Simulation summary

At the r2SCAN+U and HSE06 level, K2CoV2O7 (space group P-421m) shows a maximum e33 over all directions of 0.02 C m⁻², a highest longitudinal piezoelectric charge constant d of 0.9 pC/N, a largest piezoelectric shear constant d of 3.9 pC/N, a magnitude of the hydrostatic piezoelectric coefficient dh of 0.0 pC/N, a maximum longitudinal g coefficient of 15.7 mV m/N and a maximum piezoelectric coupling k² for the thickness mode of 0.0 %.

At the DFT (r2SCAN) level, the Mössbauer hyperfine parameters of 99Ru in monoclinic AsRu₂SbTa₂ (space group Pm) shows a mean isomer shift δ with respect to metallic ruthenium of -0.18 mm/s.

At the MACE-MPA-0 (machine-learned potential) level, trigonal rubidium yttrium tin bromide (RbYSnBr₆) (space group P312) shows a frequency of the lowest Γ-point optical mode (negative values denote imaginary frequencies) of 21.56 1/cm.

At the DFT (r2SCAN) level, the (0001) surface plane of rhombohedral magnesium boride (MgB) (space group R3̄m) shows an E_surf of 0.94 J m-2.